With r²SCAN+rVV10, we obtain for Rb₂ThBr₆ [Fm3̄m] a unit-cell volume of 1322 Å³, a number of formula units Z of 4 and a volume per atom of 36.72 Å³.

Calculations on Al5(SH)S7 [P1] with r2SCAN yield a cell volume V of 314.7 Å³ and a number of formula units Z of 1.

With r2SCAN, we obtain for Ti₂Mo₅S₁₃ [R3] a cell volume V (hexagonal axes, Z = 6) of 2168 Å³.

With PET-OMat-S (machine-learned potential), we obtain for Au₁₀InBi [C2] a conventional cell volume (24 atoms) of 462.2 Å³.

With PBEsol, we obtain for Al3In [I4/mmm] a cell volume V (8 atoms) of 151.4 Å³.

Calculations on LaLuO3 [P3m1] with SevenNet-0 (machine-learned potential) yield a unit-cell volume (Z = 1) of 73.78 Å³.

With LDA, we obtain for Ba2PdSe [R-3m] a volume of the unit cell (hexagonal axes, 12 atoms) of 394.5 Å³.

Calculations on ordered Cd₀.₇₅Hg₀.₂₅Se [R3m] with r2SCAN yield a conventional cell volume (hexagonal axes) of 696.5 Å³ and a number of atoms in the cell of 24.

With PBEsol, we obtain for Cd3Hg2Se2Te3 [Cm] (remark: doubtful: it relaxed to a cell whose proportions differ from the given one's by over 8%) a cell volume of 639.3 Å³ and a number of formula units Z of 2.

Calculations on IrNiCu₅ [Cm] with PBEsol yield a unit-cell volume of 163.4 Å³ and a number of atoms in the cell of 14.

Calculations on K₃BiTe₃ [P2₁3] with r2SCAN yield a unit cell volume of 1137 Å³ and a number of atoms in the cell of 28.

Calculations on YCu [R3̄m] with PBE yield a unit-cell volume (hexagonal axes, 6 atoms) of 126.5 Å³.

With r²SCAN+rVV10, we obtain for CsTl(SeH)₂ [I4/m] a cell volume V of 609.6 Å³, a number of formula units Z of 4 and a volume per atom of 25.40 Å³.

With SevenNet-l3i5 (machine-learned potential), we obtain for WFe₂B₃ [C2/m] a volume of the unit cell (Z = 4) of 214.4 Å³.

With SevenNet-l3i5 (machine-learned potential), we obtain for Ti₃MoSi₄ [Pm] a unit-cell volume (8 atoms) of 117.9 Å³ and a volume per atom of 14.74 Å³.

Calculations on Sc3GaN4 [Cmmm] with r2SCAN yield a cell volume V of 174.9 Å³ and a number of formula units Z of 2.

With PBEsol, we obtain for Ga₃AsSb₂ [P3m1] a unit cell volume (Z = 1) of 159.6 Å³.

With PBEsol, we obtain for In₂AlSbAs₂ [P3m1] a volume of the conventional unit cell (6 atoms) of 170.3 Å³.

With r2SCAN, we obtain for barium digermanide [P6/mmm] a volume of the conventional unit cell (Z = 1) of 85.06 Å³.

Calculations on LiMgVO₄ [Cmcm] with PBE yield a unit-cell volume (28 atoms) of 310.0 Å³.

With PBEsol, we obtain for Mg2Zn3S4Se [I-4m2] a cell volume V (20 atoms) of 422.0 Å³.

Calculations on Mo3CAs [Cmcm] with N12 yield a conventional cell volume (Z = 4) of 263.5 Å³.

With PBEsol, we obtain for cadmium tetraphosphide [P2₁/c] a cell volume V of 201.0 Å³ and a number of formula units Z of 2.

Calculations on ordered NbAs₀.₅P₀.₅ [Pc] with MACE-MPA-0 (machine-learned potential) yield a unit-cell volume of 132.0 Å³ and a number of atoms in the cell of 8.

With r2SCAN, we obtain for Ba3SeTe2 [Immm] a unit cell volume of 498.7 Å³ and a number of formula units Z of 2.

Calculations on WTiO₄ [P2/c] with PBE yield a cell volume of 130.8 Å³ and a number of atoms in the cell of 12.

With r2SCAN, we obtain for CsCo₃O₆ [P3̄1m] a unit cell volume (Z = 1) of 143.8 Å³ and a volume per atom of 14.38 Å³.

With PBEsol, we obtain for CoFe7 [Fm-3m] (remark: doubtful) a volume of the conventional unit cell of 321.1 Å³ and a number of atoms in the cell of 32.

Calculations on Ca3AuAl3Si2 [P-62m] with PBEsol yield a volume of the conventional unit cell of 178.4 Å³ and a number of atoms in the cell of 9.

Calculations on Ag₂Zn₄AlGaO₈ [Amm2] with HSE06 yield a volume of the unit cell of 400.8 Å³, a number of formula units Z of 2 and a volume per atom of 12.52 Å³.

Calculations on PdPt₅B₂ [Immm] with PBEsol yield a volume of the unit cell of 212.3 Å³ and a number of atoms in the cell of 16.

Calculations on ZnSnTeO₆ [P3̄1c] with r2SCAN yield a volume of the conventional unit cell of 200.9 Å³, a number of atoms in the cell of 18 and a volume per atom of 11.16 Å³.